DFT results

Within DFT-r2SCAN, Na2Cu2US4 (C2/m) is found to have a Cu quadrupolar coupling constant C<sub>Q</sub> (absolute value) of 5.84 MHz and a highest Cu NQR frequency of 3.22 MHz. Within r2SCAN+rVV10, LaPdSb (P6<sub>3</sub>/mmc) is found to have a Sb quadrupolar coupling constant C<sub>Q</sub> (absolute value) of 124 MHz and a highest Sb NQR frequency of 37.2 MHz. C<sub>15</sub>H<sub>11</sub>NOS<sub>2</sub> (P-1) was studied in r2SCAN+rVV10, where its N quadrupolar coupling constant C<sub>Q</sub> (absolute value) equals 4.11 MHz and its highest N NQR frequency equals 3.29 MHz. MgCuAu3 (C2/c) was studied in DFT-r2SCAN, where its Cu quadrupolar coupling constant C<sub>Q</sub> (absolute value) equals 7.45 MHz and its highest Cu NQR frequency equals 3.88 MHz.